Simulation summary

r²SCAN gives Ba₃O₉W₂ in R3̄m a shear modulus of 60.8 GPa, a Young's modulus of 154 GPa, a Poisson ratio of 0.27, a density of 7.71 g/cm³, a hydrostatic bulk modulus of 108 GPa and a universal anisotropy index of 0.41.
r²SCAN predicts that Sc₃Si₃V₂ in P6₃/mcm has a shear modulus of 88.7 GPa, a Young's modulus of 206 GPa, a Poisson ratio of 0.16, a density of 4.00 g/cm³, a hydrostatic bulk modulus of 99.4 GPa and a universal anisotropy index of 0.15.
r²SCAN predicts that ScAgSn2 in P4/mmm has a shear modulus of 20 GPa and a Young's modulus of 55 GPa.
r2SCAN+rVV10 gives NiCd15Sn16As24P8 in P1 a shear modulus of 26 GPa and a Young's modulus of 68 GPa.
r²SCAN gives Ta3PtN in Cmcm a shear modulus of 62.3 GPa, a Young's modulus of 174 GPa, a Poisson ratio of 0.40, a density of 17 g/cm³, a hydrostatic bulk modulus of 277 GPa and a universal anisotropy index of 5.3.
r²SCAN predicts that Ir₂Si₂Y in I4/mmm has a shear modulus of 115 GPa and a Young's modulus of 287 GPa.
r2SCAN+rVV10 predicts that O₆Pb₄Ti in Cc has a shear modulus of 16 GPa and a Young's modulus of 43 GPa.
r²SCAN predicts that Mn5Fe5Si6 in Amm2 has a shear modulus of 81 GPa.
r2SCAN+U gives Fe₃Li₂O₈Sb in P6₃mc a shear modulus of 78 GPa and a Young's modulus of 200 GPa.
r²SCAN predicts that Ca₂O₉V₂ in C2/c has a shear modulus of 16.6 GPa, a Young's modulus of 44.3 GPa, a Poisson ratio of 0.33, a density of 2.77 g/cm³, a hydrostatic bulk modulus of 41.5 GPa and a universal anisotropy index of 1.3.
r²SCAN gives Ta3Fe3Co3ZnAl2 in Imm2 a shear modulus of 119 GPa and a Young's modulus of 293 GPa.
r2SCAN+U predicts that Co6O5F7 in P1 has a shear modulus of 58.3 GPa, a Young's modulus of 155 GPa, a Poisson ratio of 0.33, a density of 5.01 g/cm³, a hydrostatic bulk modulus of 149 GPa and a universal anisotropy index of 1.4.
r²SCAN gives In₇La₃Pd₄ in C2/m a shear modulus of 24.7 GPa, a Young's modulus of 67.4 GPa, a Poisson ratio of 0.36, a density of 8.39 g/cm³, a hydrostatic bulk modulus of 82.0 GPa and a universal anisotropy index of 0.66.
r²SCAN predicts that Co₂Pd in Pnma has a shear modulus of 86 GPa and a Young's modulus of 225 GPa.
r2SCAN+rVV10 gives HgRb₂STe in P2₁/m a shear modulus of 6.5 GPa, a Young's modulus of 17.1 GPa, a Poisson ratio of 0.32, a density of 4.67 g/cm³, a hydrostatic bulk modulus of 14.3 GPa and a universal anisotropy index of 2.2.
r2SCAN+rVV10 predicts that C₆H₆NBr in P2₁/m has a shear modulus of 5.1 GPa, a Young's modulus of 13.2 GPa, a Poisson ratio of 0.30, a density of 1.88 g/cm³, a hydrostatic bulk modulus of 10.5 GPa and a universal anisotropy index of 5.9.